{"formula": "AgGaScSn", "sg": "Pmmm", "xc": "r2SCAN", "volume [Å³ per atom]": 19.4}
{"formula": "O₅TiV₂", "sg": "Cmcm", "xc": "HSE06", "largest spin moment on one atom [μB]": 1.613}
{"formula": "Au₃Ni₄O₁₂Y", "sg": "Im-3", "xc": "r²SCAN+U", "volume [Å³ per atom]": 10.2}
{"formula": "AlAs₂Ga₂Sb₅", "sg": "R3m", "xc": "PBEsol", "volume [Å³ per atom]": 29.3}
{"formula": "C₁₄H₁₄Cl₂N₂O₄", "sg": "P-1", "xc": "r²SCAN+rVV10", "mean Bader basin volume (C) [Å³]": 8.6, "mean Bader basin volume (H) [Å³]": 5.7, "mean Bader basin volume (O) [Å³]": 16.8, "mean Bader basin volume (N) [Å³]": 13.3, "mean Bader basin volume (Cl) [Å³]": 28.9}
{"formula": "Ag₄V₃", "sg": "P6/mmm", "xc": "r2SCAN", "resistivity from phonons at 300 K (in the basal plane) [μΩ cm]": 48.77, "resistivity from phonons at 300 K (along c) [μΩ cm]": 72.81, "electron-phonon coupling constant λ": 1.218, "electrons' mean free path at 300 K [nm]": 3.591}
{"formula": "Cs₂La₂S₃Te", "sg": "P3m1", "xc": "HSE06", "theoretical least direct gap [eV]": 2.65, "theoretical band gap with spin-orbit coupling [eV]": 1.89, "theoretical least direct gap with spin-orbit coupling [eV]": 2.57}
{"formula": "Fr₂KNbTe₄", "sg": "I-42m", "xc": "r²SCAN+rVV10", "mean Bader basin volume (Fr) [Å³]": 44.8, "mean Bader basin volume (K) [Å³]": 25.1, "mean Bader basin volume (Nb) [Å³]": 18.6, "mean Bader basin volume (Te) [Å³]": 57.2}
{"formula": "F₅KZr", "sg": "Immm", "case": "-1% biaxial strain in the (001) plane", "xc": "r2SCAN", "lowest optical phonon at the zone centre (negative if imaginary) [cm⁻¹]": 22.20, "mean electronic relative permittivity": 1.883, "long-wavelength refractive index (mean over directions)": 1.372}
{"formula": "Cu₃GeS₄", "sg": "I-42m", "case": "on the lattice of Ag3GeS4", "xc": "r²SCAN+SOC", "density of states within about 0.2 eV of the Fermi level [states/eV per atom]": 0.822}
{"formula": "Ba2SbS3", "sg": "Immm", "xc": "r²SCAN+rVV10", "remark": "metallic, and in good metals electrons carry most of the heat", "bulk over shear modulus": 1.87, "longitudinal sound speed [km/s]": 4.11, "transverse sound speed [km/s]": 2.30, "mean sound speed [km/s]": 2.56, "Debye temperature [K]": 247, "minimum lattice thermal conductivity [W/(m K)]": 0.51}
{"formula": "Ge₄Ni₂Y₃", "sg": "C2/m", "xc": "r2SCAN", "remark": "metallic, and in good metals electrons carry most of the heat", "bulk over shear modulus": 1.74, "longitudinal sound speed [km/s]": 5.23, "transverse sound speed [km/s]": 2.98, "mean sound speed [km/s]": 3.31, "Debye temperature [K]": 371, "minimum lattice thermal conductivity [W/(m K)]": 0.88}
{"formula": "Fe₃Ga", "sg": "Immm", "case": "+2% uniaxial strain along [010]", "xc": "HSE06", "theoretical band gap [eV]": 0.00}
{"formula": "AsK₂PSi", "sg": "Ima2", "case": "-1.6% uniaxial strain along [001]", "xc": "GLLB-SC", "theoretical band gap [eV]": 2.67}
{"formula": "AlN", "case": "B-S pair (B_Al–S_N)", "xc": "HSE06", "binding energy (positive if they attract) (B_Al(0) + S_N(+1) → B_Al–S_N(+1)) [eV]": 1.10, "binding energy (positive if they attract) (B_Al(0) + S_N(0) + e⁻ → B_Al–S_N(-1)) [eV]": 1.74}
{"formula": "In₃PdSn₂Sr₃", "sg": "P-62m", "xc": "r2SCAN", "electrons per atom (filled shells, Sn 5s)": 1.5, "band centre from the Fermi level (filled shells, Sn 5s) [eV]": -7.07, "electrons per atom (filled shells, Sn 5p)": 3.4, "band centre from the Fermi level (filled shells, Sn 5p) [eV]": -1.70}